Calculated properties

Calculations on Ni2TeO6 (P42/mnm) with r²SCAN+U (remark: the magnetic order is undecided) yield a magnetic moment of 0.22 μB/atom.
With r²SCAN+U, we obtain for ZnVSiO4 (Cmcm) a lead of parallel spins over the best other order of -97 meV per magnetic atom.
With r²SCAN+rVV10, we obtain for K3NaS3Cl2 (Pmn21) a volume of 27.4 Å³/atom.
With r²SCAN+U, we obtain for Mn7Al2O10 (C2) a largest atomic moment of 4.01 μB, a magnetisation of 0.00 T and a lead of parallel spins over the best other order of -139 meV per magnetic atom.
Calculations on Ti2TaNb2Ru5 (R-3m) with DFT-PBE yield a magnetic moment of 0.00 μB/atom.
With CHGNet 0.3.0 (machine-learned potential), we obtain for rock salt ZrC (+1.12% shear deformation between [110] and [001]) an energy relative to the unstrained cell of 0.588 meV/atom and a shear stress of 1.200 GPa.
With PET-MAD-S 1.6 (machine-learned potential), we obtain for ordered Mg0.25Zn0.75S (P-43m) a mean lattice thermal conductivity at 300 K of 19.95 W/(m K) and a mean lattice thermal conductivity at 300 K with a single isotope of each element of 21.03 W/(m K).
With DFT-PBEsol, we obtain for K8Se3S (Pm-3m) a density of 2.275 g/cm³, a mean distance to the nearest neighbour of 3.224 Å, a lattice constant a of 7.516 Å, a mean distance from S to its 8 nearest neighbours of 3.208 Å and a mean distance from Se to its 8 nearest neighbours of 3.270 Å.
With r²SCAN+D4, we obtain for ScO(OH)·H2O (P21) a density of 2.46 g/cm³ and an energy above competing phases of 30 meV/atom. Experiment gives Sc(OH)3 (Im-3) a density of 2.65 g/cm³.
With r²SCAN+rVV10, we obtain for NH4FeS2 (C2/m) a magnetic moment of 0.00 μB/atom.
Calculations on In3NbMo2S6 (P-62m) with vdW-DF3-opt2 yield a magnetic moment of 0.00 μB/atom.
With LAK, we obtain for Sr2MnPtO6 (P4/mmm) (remark: doubtful: it includes the strain energy of another functional's geometry) a formation energy of -2.11 eV/atom.
Calculations on Ra3CoO5 (I4/mcm) with r²SCAN+U yield a density of 8.10 g/cm³.
Calculations on Li2MgPt (F-43m) with DFT-PBE yield a formation energy of -0.53 eV/atom.
Calculations on an atomically thin sheet of SnBeS2 (Cm) (4 ML) with DFT (LDA) (remark: doubtful) yield a surface ionization energy of 6.24 eV.
Calculations on CaBiBr2 (R-3m) with rev-vdW-DF2 yield an energy above competing phases of 38 meV/atom.